Calculated properties

We ran r2SCAN on Na4Np3TaN8 (R-3m) and found that its Np-6d N(EF) per eV per Np atom is 0.063, its Np-5f N(EF) per eV per Np atom is 0.48, its Ta-5d N(EF) per eV per Ta atom is 0.087 and its N-2p N(EF) per eV per N atom is 0.036.